DFT results

* TaPd4Cu3 (I4/mmm, tetragonal): DFT (r2SCAN) reflectance (450 nm) 65 %, reflectance (550 nm) 62 %, reflectance (633 nm) 61 %, reflectance (650 nm) 61 %
* Cd2As3I (C2/c): r2SCAN+rVV10 hole mass (at 5° from the normal to the ab plane) 0.41 m_e, hole mass (at 5° from a) 0.85 m_e, hole mass (along b) 1.1 m_e
* La4Rh2Ag5 (P2/m): DFT (r2SCAN) formation energy -0.4 eV per atom
* cubic ScF3, fluorine vacancy: r2SCAN with HSE06 band edges emission width at 300 K (hole capture at charge 0) 0.85 eV
* AuCuSn2 (P-1), Ga substituting for Sn (site 3 of 3), 1 in 12: vdW-DF-cx density of states within about 0.4 eV of the Fermi level 0.347 states/eV per atom
* GeSb4S7 (P21/m, monoclinic), arsenic-for-germanium substitution, in the growth that favours it most: r2SCAN+rVV10 with HSE06 band edges formation energy with Fermi level at valence band top (charge +1) -0.41 eV, formation energy with Fermi level at valence band top (charge 0) 1.07 eV, formation energy with Fermi level at valence band top (charge -1) 2.30 eV
* Sc9Bi5O5 (P4/n, tetragonal): r2SCAN+rVV10 bulk modulus 89 GPa
* SrRh2Ge2 (I4/mmm), (101) surface, ending in Ge over Rh: DFT (r2SCAN) surface energy 1.4 J/m²